According to HSE06+D3, Tl2Hg3Te4 (space group C2/c) has a length of lattice vector a of 12.397 Å, a cell length b of 7.401 Å, a c of 13.398 Å and a β angle of 117.32 degrees.

According to r2SCAN, Sr2Pt2Sn3 (space group C2/m) has a hyperbolic spectral bandwidth Δ(ħω) of 0.00 eV and an average interband ε₂ between 800 and 2500 nm of 36.

According to PBEsol+DMFT, VFeRhPt (space group Pmmm) (+1% uniaxial strain along [001], other dimensions held) has a largest local d moment surviving at long times in the paramagnet of 1.797 μ_B, a maximum instantaneous local moment of a d shell of 2.412 μ_B and a quasiparticle mass renormalization of 2.950.

At the r2SCAN+rVV10 level, MnTaTe5 (space group Cmcm) shows a Mn-site V_zz of -1.48 ×10²¹ V/m², a η of the EFG at Mn of 0.62, a magnitude of C_Q(Mn) of 11.8 MHz, a highest-frequency Mn NQR line of 3.32 MHz, a Ta-site V_zz of 2.89 ×10²¹ V/m² and a η of the EFG at Ta of 0.37.

According to r2SCAN, Lu2Co3Ga (space group R-3m) has an average volume per atom of 15.6 A^3/atom.

According to HSE06, a statistically disordered mixed crystal of Bi0.5Gd1.5Sn2O7 (space group Fd-3m) (remark: The cell didn't keep the structure that is given, since the atoms of one kind of site moved 0.09 Å together, so its values are those of a distorted form) has a computed electronic band gap of 4.51 eV.

At the r2SCAN level, Zr2Ni2InSb (space group I-42d) shows a longitudinal e_max of 0.10 C/m2, a maximum d_33 over all directions of 0.7 pC/N, a largest shear piezoelectric strain coefficient of 1.3 pC/N, a magnitude of the hydrostatic piezoelectric coefficient d_h of 0.0 pC/N, a maximum longitudinal piezoelectric voltage coefficient of 3.0 mV m/N and a square of the maximum thickness-mode electromechanical coupling factor of 0.0 %.

According to PBEsol, NaTlS (space group P3m1) has an elastic stiffness constant C13 of 11.26 GPa, an elastic stiffness constant C33 of 26.53 GPa, an elastic stiffness constant C44 of 5.58 GPa, a ν_VRH of 0.307, a longitudinal wave speed c_L in a polycrystal of 2.296 km/s and a speed of sound (shear waves, polycrystal) of 1.211 km/s.

According to r2SCAN, C2H3K2O5P (space group P21/c) has an E_g (r2SCAN, no SOC) of 5.72 eV.

At the r2SCAN level, beta-barium metaphosphate (at 600 K) shows a median mean free path of heat-carrying phonons of 1.6 nm, a median group velocity of heat-carrying phonons of 2.0 km/s and a median relaxation time of heat-carrying phonons of 1.0 ps.

According to optB86b-vdW, NiCuTe (space group F-43m) has an average volume per atom of 16.7 A^3/atom.

According to r2SCAN with HSE06 band edges, the v(Mg) defect in BaCa2MgSi2O8 (space group P-3) has a (2-/-) double acceptor level above the valence band of 1.74 eV and a (2-/-) double acceptor level below the conduction band of 5.19 eV.

According to PBEsol, Y4Te3S4 (space group C2/m) has a bulk modulus B of 55 GPa.

At the r2SCAN level, Sc4Ni2RhAu (space group R-3m) shows a scandium 3d occupation number per atom of 1.9, a mean energy of the filled scandium 3d states measured from the Fermi level of -2.28 eV, a nickel 3d occupation number per atom of 8.9, a mean energy of the filled nickel 3d states measured from the Fermi level of -1.87 eV, a rhodium 4d occupation number per atom of 8.4 and a mean energy of the filled rhodium 4d states measured from the Fermi level of -2.95 eV.

At the rVV10 level, HfSnS2Se2 (space group Cm) (-4.5% uniaxial strain along [001]) shows a lowest Γ-point phonon frequency excluding acoustic modes (imaginary reported as negative) of 49.02 cm^-1.

At the r2SCAN level, Y6CuZn5 (space group Immm) shows an average Bader volume of Y of 17.4 Å3, an average Bader volume of Cu of 26.8 Å3 and an average Bader volume of Zn of 27.4 Å3.

At the r2SCAN level, AuTl2 (space group I4/mcm) (remark: metallic, and in good metals electrons carry most of the heat) shows a bulk modulus divided by modulus of rigidity of 6.04, a longitudinal sound velocity of 2.06 km/s, a transverse speed of sound of 0.76 km/s, an average elastic wave velocity v_m of 0.86 km/s, a characteristic Debye temperature Θ of 87 K and a glass limit of κ_lat of 0.23 W/(m K).

According to PBEsol, BeHg3S4 (space group I-42m) has a bulk modulus B of 68 GPa.

According to r2SCAN, La3TlC (space group Pm-3m) has a L* of 76, an a* of 2, a color parameter b* of 4 and a C* (CIELAB color) of 4.

At the r2SCAN level, a (001) slab of Ba3Sr4O7 (space group Immm) (outermost layer half a plane of BaO, subsurface SrO) shows a specific surface energy of 0.68 J/m^2.

At the r2SCAN with spin–orbit coupling level, MgZn2P2 (space group P-3m1) (remark: The undoped crystal's own electrons and holes change the coefficient by 10 μV/K or more up to 10¹⁸ per cm³ at 900 K, and the second set's often at heavier doping and lower temperature too. Those values hang on the gap, and on giving electrons and holes the same relaxation time. r2SCAN usually makes a gap too narrow. HSE06 gives these bands a gap of 1.22 eV) shows an undoped Seebeck coefficient at 600 K in the density-of-states scattering model of -628 μV/K and an undoped Seebeck coefficient at 900 K in the density-of-states scattering model of -406 μV/K.

At the r2SCAN+U+rVV10 level, Cs2LiVCl6 (space group P-3m1) shows a heat of formation of -2.02 eV/atom.

At the r2SCAN level, TlBa2AcF8 (space group I-4m2) shows an energy above the convex hull of 26 meV per atom, an atomisation energy per atom of 5.30 eV/atom, a density of 6.03 g/cm^3 and a formation energy with SOC of -3.887 eV/atom.

At the HSE06 level, RbAgMoCl6 (space group P312) shows a largest absolute integrated magnetization in any Mo atomic sphere of 1.41 μ_B.

According to r2SCAN, Zr5Se8 (space group R-3m) has a density of 5.801 g/cm^3, a mean nearest-neighbour (NN) spacing of 2.687 Å, a length of lattice vector a of 7.560 Å, a c of 18.87 Å and a mean bond length at the Se site for 3-fold coordination of 2.703 Å.

According to r2SCAN, Ag2RhF8 (space group C2/m) has an electron DOS effective mass of 4.2 m₀, an effective density of states in the conduction band at 300 K of 2.2e+20 cm⁻³, a CB1–CB2 separation within the CBM spin channel of 0.17 eV, an effective hole mass of 34 m₀, a valence band DOS mass of 17 m₀ and an effective DOS N_v (T = 300 K) of 1.7e+21 cm⁻³.

According to rev-vdW-DF2, ZrSnS2Se2 (space group P3m1) (+2.4% biaxial strain in the (0001) plane, other dimensions held) has an electron effective mass of 0.46 m₀.

According to r2SCAN+rVV10 shifted to the HSE06 gap, RbAuThSe3 (space group Cmcm) has a computed absorption onset relative to the band gap of 0.17 eV, an absorption threshold for vertical transitions at α = 10 μm⁻¹ of 3.23 eV, an absorption coefficient at 589 nm from direct transitions of 0.00 per μm and an ideal solar cell efficiency for a 0.5 μm thick absorber with direct absorption only of 9.9 %.

According to PBEsol, the Se(S) defect in Zr2AgS4 (space group Fd-3m) (1 in 32) has a density of states within about 0.4 eV of the Fermi energy of 0.393 states/eV per atom.

At the HSE06 with r2SCAN's spin-orbit shift level, a bilayer with GeH on top of SnSe2 (remark: unreliable, as it has next to no gap) shows a computed energy gap of SnSe2 of 1.45 eV and a computed energy gap of GeH of 1.95 eV.

According to r2SCAN+U, Sr2MnReO6 (space group C2/m) has a maximum local magnetic moment of 4.13 μ_B, a saturation magnetization of 0.36 T, an absolute DOS spin polarization at E_F of 100 % and an energy of the lowest non-ferromagnetic order relative to the ferromagnetic state of 69.7 meV per magnetic atom. In experiments on Sr2MnReO6 (double perovskite, P21/c), the saturation moment per atom is 0.28 μB (4.2 K, at 5 T).

According to HSE06, ZnInTiF6 (space group C2/c) has a largest absolute integrated magnetization in any Ti atomic sphere of 0.73 μ_B.